Crystal  Space group  Case  experimental value  Method  Remark  Result
hexagonal molybdenum(IV) telluride  P63/mmc, No. 194  -  -  HSE06 with spin-orbit coupling where it matters, averaged at 300 K  -  mean hole mass in HSE06 1.23 mₑ
BiO  P-3m1  -  -  r²SCAN+rVV10  -  volume 20.3 Å³ per atom
Na2CuO2  I4/mmm  -  -  SevenNet-l3i5 (machine-learned potential)  -  elastic constant C44 16.04 GPa; Poisson's ratio (Hill average) 0.276; longitudinal speed of sound in a polycrystal 4.745 km/s; transverse speed of sound in a polycrystal 2.639 km/s; elastic Debye temperature 359.2 K
tetragonal CSi2Sr6  I4/m, No. 87  -  -  hybrid DFT (HSE06)  -  calculated band gap 0.00 eV
2H-SSeW  -  isolated sheet, 2-layer slab  -  hybrid DFT (HSE06)  doubtful  surface ionization energy 6.10 eV
cubic perovskite CsF3Hg  -  at 2.5 GPa  -  mBJ  -  calculated band gap 2.82 eV
orthorhombic GaH2NTe  Cmc21, No. 36  -  -  HSE06 with spin-orbit coupling  -  share of the conduction edge's spins on one axis in HSE06 87 %; spin splitting at the conduction edge in HSE06 4 meV; band gap with spin-orbit coupling in HSE06 2.94 eV; share of the valence edge's spins on one axis in HSE06 100 %; spin splitting at the valence edge in HSE06 97 meV; Rashba coefficient of the conduction edge in HSE06 0.28 eV Å
rhombohedral BHO3Si  R3, No. 146  -  -  DFT (r2SCAN)  -  density 0.86 g/cm³; energy above competing phases 73 meV/atom; cohesive energy 5.77 eV/atom
hexagonal lithium iodide  P63mc, No. 186  -  LiI (NaCl structure, Fm-3m): Young's modulus 27.45 GPa (polycrystal, 298 K, Voigt-Reuss-Hill average of single-crystal constants, from single-crystal elastic constants); LiI (rock salt, Fm-3m): shear modulus 10.89 GPa (single crystal, 295 K, Hill average of single-crystal constants, ultrasonic pulse)  DFT (PBEsol)  -  shear modulus (Hill average) 4.53 GPa; Young's modulus (Hill average) 12.43 GPa; elastic constant C11 22.27 GPa; elastic constant C12 13.63 GPa; elastic constant C13 12.38 GPa
tetragonal sodium hexafluorostannate(IV)  P42/mnm, No. 136  -  -  r²SCAN+rVV10  without LO-TO splitting  highest zone-center phonon 605 cm⁻¹
YTeBr  P21/m  -  -  r²SCAN+D4  -  density-of-states mass of the electrons 1.29 mₑ; electrons' least distance to the next band, among the states near their edge 0.00 eV; electron mass in the lightest direction 0.39 mₑ; electron mass in the heaviest direction 1.56 mₑ; electrons' distance to the next band at their edge 0.03 eV; density-of-states mass of the holes 1.55 mₑ
monoclinic HgS2Tl2  P21/c, No. 14  -  -  DFT (r2SCAN)  -  bulk modulus 17 GPa; shear modulus 6 GPa; Young's modulus 17 GPa